compound; symmetry; theory; result
trigonal Ba3Ir2H12; P-3m1, trigonal; r²SCAN; "volume of the unit cell 231.2 Å³; number of formula units Z 1"
monoclinic Tl2YUS4; P2/m, monoclinic; r2SCAN+rVV10; volume of the unit cell (8 atoms) 211.4 Å³
cubic perovskite CsMgCl3; -; PET-OMAD-S (machine-learned potential); "volume of the unit cell 127.0 Å³; number of formula units Z 1"
monoclinic MgCd3O4; Cm, monoclinic; PET-MAD-S 1.6 (machine-learned potential); "volume of the unit cell 240.6 Å³; number of formula units Z 2"
monoclinic NbMoS3Se; Pm, monoclinic; r2SCAN+D3(BJ); "volume of the unit cell 114.5 Å³; number of formula units Z 1; volume per atom 19.08 Å³"
rhombohedral SnSb3; R-3m, rhombohedral; SCAN+rVV10; "volume of the unit cell (hexagonal axes) 689.4 Å³; number of atoms in the cell 24"
orthorhombic CdGeO2Br2; Pmm2, orthorhombic; PBE+D3(BJ); "volume of the unit cell 114.6 Å³; number of atoms in the cell 6"
BaTe; Pm-3m; PET-OMAD-S (machine-learned potential); "volume of the unit cell (Z = 1) 72.85 Å³; volume per atom 36.42 Å³"
B1 LaTe; -; rVV10; "volume of the unit cell (8 atoms) 280.3 Å³; volume per atom 35.04 Å³"
tetragonal BaLi2Te2; I4/mmm, tetragonal; TM; "volume of the unit cell (10 atoms) 276.8 Å³; volume per atom 27.68 Å³"
GeSi5; P3m1; Tersoff (force field); "volume of the unit cell 245.2 Å³; number of formula units Z 2"
K3(BH4)2Cl; P-3m1; r2SCAN+rVV10; volume of the unit cell (14 atoms) 200.3 Å³